According to r2SCAN with HSE06 band edges, Li on Mg's site in geikielite (MgTiO3) in R-3 has an emission width at 300 K (electron capture at charge 0) of 0.71 eV.

According to r2SCAN + spin-orbit coupling, hole transport in In2O(PO4) in No. 2 has a highest power factor over relaxation time (300 K) of 11 ×10¹⁰ W/(m K² s), a highest power factor over relaxation time (600 K) of 17 ×10¹⁰ W/(m K² s) and a highest power factor over relaxation time (900 K) of 18 ×10¹⁰ W/(m K² s).

At the r2SCAN+DMFT at 600 K with no U on the anions and a fixed double counting, paramagnetic, from the conductivity under 0.5 eV level, LiFeAs in No. 129 (double counting: fixed, bands: r2scan, kelvin: 600, wavelength: 5000) shows a plasma energy of the conductivity under 0.5 eV by DMFT of 2.49 eV.

According to DFT (r2SCAN), Sr2Pd4Sb3As in P-4m2 has a volume of 23 Å³/atom.

According to DFT (r2SCAN), LaCo2B2C in No. 139 has a formation energy of -0.3 eV/atom.

According to DFT-LDA, AuSn5Sb4 in No. 139 has a density of states within about 0.2 eV of the Fermi level of 0.547 states/eV per atom.

When TiO2 (I41/amd) is measured, the formation enthalpy is -939.7 kJ/mol, or -3.246 eV/atom (anatase, 298 K). According to DFT (r2SCAN), anatase TiO2 in No. 141 has a formation energy of -3.3 eV/atom.

At the HSE06+D3(BJ) level, 2H-NbS2 in P63/mmc shows a lowest optical phonon at the zone centre (negative if imaginary) of 44.89 cm⁻¹.